When a native Mg interstitial in orthorhombic Mg2(SeO3)F2 (Pnma) is calculated with HSE06 hybrid DFT (remark: further charges may be stable), the (2+/0) transition level above the valence band is 3.58 eV and the (2+/0) transition level below the conduction band is 3.23 eV.
When rhombohedral Ag4CuCl5 (R3m) is calculated with r²SCAN+rVV10, the distance between the nearest copper and chlorine atoms is 2.25 Å and the distance between the nearest silver and chlorine atoms is 2.47 Å.
We ran r²SCAN+rVV10 on trigonal lanthanum oxide (0001) on top of tetragonal magnesium fluoride (110) and found that its W_sep is 0.969 J/m2, its minimum interfacial distance is 1.93 Å and its interface dipole potential step ΔV is -0.612 eV.
We ran HSE06 + SOC on n-type carriers in cubic Li3AlN2 (lithium aluminum nitride) (Ia-3) and found that its peak thermoelectric power factor per relaxation time at 300 K is 7.9 ×10¹⁰ W/(m K² s), its peak thermoelectric power factor per relaxation time at 600 K is 23 ×10¹⁰ W/(m K² s) and its peak thermoelectric power factor per relaxation time at 900 K is 41 ×10¹⁰ W/(m K² s).
When tetragonal MgGa2SiN4 (I-42m) is calculated with r2SCAN meta-GGA, the average phonon frequency of the Mg atoms is 351 1/cm, the average phonon frequency of the Ga atoms is 240 1/cm, the average phonon frequency of the Si atoms is 527 1/cm and the average phonon frequency of the N atoms is 614 1/cm.
When tetragonal AgCu2TaS4 (P-42m) is calculated with r2SCAN meta-GGA, the mean on-site interatomic force constant (IFC) for Ag is 54 N/m, the mean on-site interatomic force constant (IFC) for Cu is 79 N/m, the mean on-site interatomic force constant (IFC) for Ta is 428 N/m and the mean on-site interatomic force constant (IFC) for S is 159 N/m.
When In15.1Sn9.7Ge6.5Zr4.7O64.2 glass is calculated with r²SCAN+rVV10 (remark: a learned potential made the glass), the vibrational specific heat (harmonic, T = 500 K) is 0.464 kJ/(kg K) and the vibrational specific heat (harmonic, T = 600 K) is 0.479 kJ/(kg K).
When cubic silicon(110) on top of cubic indium antimonide (110) is calculated with r²SCAN+rVV10, the W_sep is 1.67 J/m2, the minimum interfacial distance is 2.53 Å and the interface dipole potential step ΔV is 0.84 eV.
When a niobium trialuminide/β-Ga2O3(001) Schottky contact is calculated with r²SCAN with HSE06 band edges (remark: this method failed its lab check), the n-SBH is -0.14 eV and the p-SBH is 4.32 eV.
We ran r²SCAN+rVV10 on monoclinic RbSrVS4 (P21/m) and found that its energy spacing of the two uppermost valence bands is 0.05 eV.
We ran DFT (PBEsol) on Ta8Ge (I4/mmm) (on the lattice of Ta8Sn) and found that its mean density of states in a window of roughly ±0.2 eV centred on EF is 1.009 states/eV per atom.
We ran r2SCAN meta-GGA on Heusler TiMnCo2 (Fm-3m) and found that its Ti 3d PDOS at EF (states/eV/Ti atom) is 0.42, its Mn 3d PDOS at EF (states/eV/Mn atom) is 0.26 and its Co 3d PDOS at EF (states/eV/Co atom) is 0.13.